r2SCAN run on Ba2RhO4 in I41/acd finished: principal EFG component Vzz at the Ba site = 1.79 ×10²¹ V/m², EFG asymmetry parameter η at the Ba site = 0.62, magnitude of e²qQ/h at the Ba site = 10.2 MHz, highest Ba NQR frequency = 5.43 MHz, principal EFG component Vzz at the Rh site = -5.77 ×10²¹ V/m², EFG asymmetry parameter η at the Rh site = 0.00
r2SCAN run on Sr2Pt4AgGe3 in P-4m2 finished: principal EFG component Vzz at the Sr site = 1.83 ×10²¹ V/m², EFG asymmetry parameter η at the Sr site = 0.33, magnitude of e²qQ/h at the Sr site = 13.5 MHz, highest Sr NQR frequency = 2.23 MHz, principal EFG component Vzz at the Ag site = 2.82 ×10²¹ V/m², EFG asymmetry parameter η at the Ag site = 0.00